crystal	symmetry	case	method	result
Ti4SnS8	R-3m	-	r²SCAN	magnetisation μ_0M 0.049 T; electron spin polarisation at ε_F 26 %
SrZn2Sb2	P-3m1	mobile electrons	HSE06 + SOC	900 K Seebeck coefficient when doped to 1e+18 carriers per cubic centimeter -94 μV K⁻¹; 900 K Seebeck coefficient when doped to 1e+19 carriers per cubic centimeter -153 μV K⁻¹; 900 K Seebeck coefficient when doped to 1e+20 carriers per cubic centimeter -136 μV K⁻¹
Ca2BiSbO6	P21/m	-	r²SCAN	number of 5p electrons per antimony atom in filled states 1.1; antimony 5p band centre (filled states only, valence band top at zero) -5.85 eV; number of 2p electrons per oxygen atom in filled states 5.2; oxygen 2p band centre (filled states only, valence band top at zero) -3.57 eV
Co3Pt2	Fdd2	-	r²SCAN + SOC	spin-only saturation magnetization μ₀M_s 1.23 T
MnGe	P213	-	GGA-PBEsol	average volume per atom 12.8 Å^3/atom
La6Sn2GeTe3	C2/m	-	r²SCAN+rVV10	PDOS(E_F) of lanthanum 5d orbitals per eV per atom of La 0.14; PDOS(E_F) of lanthanum 4f orbitals per eV per atom of La 0.028; PDOS(E_F) of tin 5s orbitals per eV per atom of Sn 0.00; PDOS(E_F) of tin 5p orbitals per eV per atom of Sn 0.25; PDOS(E_F) of germanium 4s orbitals per eV per atom of Ge 0.00; PDOS(E_F) of germanium 4p orbitals per eV per atom of Ge 0.11
TaRhCo	P63/mmc	+1.5% (0001) biaxial strain	MGGAC	DOS near E_F (about ±0.2 eV) 0.975 states/eV per atom
CsCoC4O4	I-4	-	r²SCAN	mean Bader atomic volume of cesium 39.5 Å^3; mean Bader atomic volume of cobalt 13.6 Å^3; mean Bader atomic volume of carbon 12.5 Å^3; mean Bader atomic volume of oxygen 20.6 Å^3